{"compound": "Nb2O5", "space_group": "Pbam", "method": "HSE06", "unit-cell volume (14 atoms) [Å³]": 170.8}
{"compound": "calcite-type GaBO3", "space_group": "R-3c", "method": "PET-OMat-S (machine-learned potential)", "unit-cell volume (hexagonal axes) [Å³]": 267.9, "number of formula units Z": 6}
{"compound": "Sr5Ca2", "space_group": "C2/c, No. 15", "method": "r2SCAN", "unit-cell volume [Å³]": 1480, "number of formula units Z": 4}
{"compound": "cubic indium phosphide", "space_group": "F-43m, No. 216", "method": "RPBE", "unit-cell volume [Å³]": 216.8, "number of formula units Z": 4, "volume per atom [Å³]": 27.10}
{"compound": "SrPd2AsP", "space_group": "I4mm, No. 107", "method": "MACE-MPA-0 (machine-learned potential)", "unit-cell volume [Å³]": 191.6, "number of atoms in the cell": 10, "volume per atom [Å³]": 19.16}
{"compound": "RbAgBr2", "space_group": "P-3m1, No. 164", "method": "PBE+D3(BJ)", "unit-cell volume [Å³]": 124.4, "number of formula units Z": 1}
{"compound": "CsGd2CuTe4", "space_group": "C2/m, No. 12", "method": "r2SCAN+rVV10", "unit-cell volume (Z = 12) [Å³]": 3289}
{"compound": "MnP-type palladium monogermanide", "method": "r2SCAN", "unit-cell volume [Å³]": 129.2, "number of formula units Z": 4}
{"compound": "Cu5Zn4Ga", "space_group": "P4/mmm", "method": "PBEsol", "unit-cell volume (10 atoms) [Å³]": 124.5}
{"compound": "Ni7In2Si8O26", "space_group": "P1, No. 1", "method": "r2SCAN+U", "unit-cell volume [Å³]": 440.3, "number of atoms in the cell": 43}
{"compound": "CuZrPO5", "space_group": "C2/c, No. 15", "method": "PBEsol", "unit-cell volume (Z = 4) [Å³]": 417.9, "volume per atom [Å³]": 13.06}
{"compound": "L12 Ni3Co", "space_group": "Pm-3m, No. 221", "method": "r2SCAN", "remark": "doubtful: the cells may be in different spin or electronic states, so their differences needn't come from the stated change", "unit-cell volume (Z = 1) [Å³]": 42.45, "volume per atom [Å³]": 10.61}